Computed values

compound, space group, functional, result
Ti-W compound Ti4W, "R-3m, No. 166", DFT (r2SCAN), conventional cell volume (hexagonal axes) 250.9 Å³; number of formula units Z 3
CrB-type ZrSi, -, r²SCAN+rVV10, conventional cell volume (8 atoms) 140.1 Å³
indium bromide (InBr3), "C2/m, No. 12", r²SCAN+D3(BJ), conventional cell volume (16 atoms) 500.7 Å³
rhodium vanadium oxide (Rh11VO18), "Pc, No. 7", r²SCAN+U, conventional cell volume 607.2 Å³; number of formula units Z 2